Calculations on LaGaN (R-3m, #166) with r2SCAN yield an Im ε_inter at ħω = 3 eV of 8.0 and an Im ε_inter at ħω = 5 eV of 12.